Computed values

CaSc$_{2}$O$_{4}$ (calcium scandate) in Fd-3m, No. 227 | a learned potential, harmonic, at constant volume, on a structure that the potential relaxed and DFT didn't | harmonic heat capacity at 298 K by a learned potential 133.7 J/(mol K)
BiCl$_{3}$ (bismuth trichloride) in P-3, No. 147 | a learned potential, harmonic, at constant volume, on a structure that the potential relaxed and DFT didn't | harmonic heat capacity at 298 K by a learned potential 94.4 J/(mol K); vs experimental value: BiCl3 (phase not stated): heat capacity = 104.6 J/(mol K) (298.15 K)
LiNbH6Si2O10 in P1 | a learned potential, harmonic, at constant volume, on a structure that the potential relaxed and DFT didn't | harmonic heat capacity at 298 K by a learned potential 288 J/(mol K)
BiTeO$_{3}$F in P2$_{1}$, No. 4 | a learned potential, harmonic, at constant volume, on a structure that the potential relaxed and DFT didn't | harmonic heat capacity at 298 K by a learned potential 122.4 J/(mol K)
Al$_{2}$Li$_{2}$SeSCl$_{4}$ in C2, No. 5 | a learned potential, harmonic, at constant volume, on a structure that the potential relaxed and DFT didn't | harmonic heat capacity at 298 K by a learned potential 217 J/(mol K)
KBa3Ge4 in Pmm2 | a learned potential, harmonic, at constant volume, on a structure that the potential relaxed and DFT didn't | harmonic heat capacity at 298 K by a learned potential 194.4 J/(mol K)
La$_{2}$SrON$_{2}$ in Immm, No. 71 | a learned potential, harmonic, at constant volume, on a structure that the potential relaxed and DFT didn't | harmonic heat capacity at 298 K by a learned potential 133.8 J/(mol K)
K2Pb2Se3 in R3 | a learned potential, harmonic, at constant volume, on a structure that the potential relaxed and DFT didn't | harmonic heat capacity at 298 K by a learned potential 170.8 J/(mol K)
Ca$_{3}$In$_{2}$N$_{4}$ (calcium indium nitride) in Pnnm, No. 58 | a learned potential, harmonic, at constant volume, on a structure that the potential relaxed and DFT didn't | harmonic heat capacity at 298 K by a learned potential 186.3 J/(mol K)
Na$_{13}$Ca$_{2}$U$_{2}$P$_{3}$ (sodium calcium uranium phosphide) in P-3m1, No. 164 | PET-OMat, harmonic, at constant volume, on a structure that the potential relaxed and DFT didn't | harmonic heat capacity at 298 K by a learned potential 482 J/(mol K)
Li2ZnO2 in Cm | a learned potential, harmonic, at constant volume, on a structure that the potential relaxed and DFT didn't | harmonic heat capacity at 298 K by a learned potential 91.5 J/(mol K)
SrZn$_{2}$Sb$_{2}$ (strontium zinc antimonide) in P-3m1, No. 164, element: Sr | a learned potential, harmonic, at constant volume, on a structure that the potential relaxed and DFT didn't | harmonic heat capacity at 298 K by a learned potential 121.0 J/(mol K)
La3AgSnS7 in P63 | a learned potential, harmonic, at constant volume, on a structure that the potential relaxed and DFT didn't | harmonic heat capacity at 298 K by a learned potential 276 J/(mol K)
KCuHg2S3 in Cc, element: K | a learned potential, harmonic, at constant volume, on a structure that the potential relaxed and DFT didn't | harmonic heat capacity at 298 K by a learned potential 163.8 J/(mol K)
HfSiS in P4/nmm, No. 129, element: Si | a learned potential, harmonic, at constant volume, on a structure that the potential relaxed and DFT didn't | harmonic heat capacity at 298 K by a learned potential 65.4 J/(mol K)
RhSi3As3 in Cm, element: Si | a learned potential, harmonic, at constant volume, on a structure that the potential relaxed and DFT didn't | harmonic heat capacity at 298 K by a learned potential 149.8 J/(mol K)